| Crystal | Space group | System | Method | Remark | Result |
|---|---|---|---|---|---|
| zinc-blende silicon carbide | - | Si antisite on the C site (SiC) | r2SCAN with HSE06 band edges | - | E(+/0) - E_VBM 0.58 eV; donor ionization energy (+/0) 1.65 eV |
| CaWO4 | I41/a | Nb on W's site | DD-RSH-CAM | further charges may be stable | E(+/0) - E_VBM 2.38 eV; donor ionization energy (+/0) 4.96 eV; acceptor ionization energy (0/-) 2.48 eV; E_CBM - E(0/-) 4.86 eV |